First-principles data

Compound	Symmetry	Theory	Result	observed
ZnSi2O5	Cccm	r2SCAN	high-frequency dielectric constant 2.37; frequency of the softest optical mode at the Brillouin-zone center 19 cm^-1; highest zone-centre vibrational frequency including the LO shift 1280 cm^-1	-
Na$_{3}$BN$_{2}$	Immm	r2SCAN	high-frequency dielectric constant 3.18; frequency of the softest optical mode at the Brillouin-zone center 43 cm^-1; highest zone-centre vibrational frequency including the LO shift 1778 cm^-1; average polar-mode frequency ⟨ω⟩ 192 cm^-1	-
TlLuS$_{2}$	R-3m	r2SCAN	high-frequency dielectric constant 6.72; frequency of the softest optical mode at the Brillouin-zone center 41 cm^-1; highest zone-centre vibrational frequency including the LO shift 289 cm^-1	-
RbNa$_{3}$Mg$_{4}$F$_{12}$	Cmcm	PBEsol	high-frequency dielectric constant 2.05; frequency of the softest optical mode at the Brillouin-zone center 54 cm^-1; highest zone-centre vibrational frequency including the LO shift 573 cm^-1; vibrational frequency of sodium moving in phase with its own copies 155 cm^-1	-
B-Ta$_{2}$O$_{5}$	C2/c	HSE06	high-frequency dielectric constant 4.72; frequency of the softest optical mode at the Brillouin-zone center 87 cm^-1; highest zone-centre vibrational frequency including the LO shift 1007 cm^-1	Ta2O5 (phase not stated): electronic permittivity = 4.84 (from refractive index squared)
TaO$_{2}$(ClO$_{2}$)	Cc	r2SCAN	high-frequency dielectric constant 4.07	-
BAsO$_{3}$	P2$_{1}$3	r2SCAN	high-frequency dielectric constant 2.11; frequency of the softest optical mode at the Brillouin-zone center 45 cm^-1; highest zone-centre vibrational frequency including the LO shift 1396 cm^-1	-
RbB$_{5}$C	P4mm	r2SCAN	high-frequency dielectric constant 5.91; frequency of the softest optical mode at the Brillouin-zone center 214 cm^-1; highest zone-centre vibrational frequency including the LO shift 1199 cm^-1	-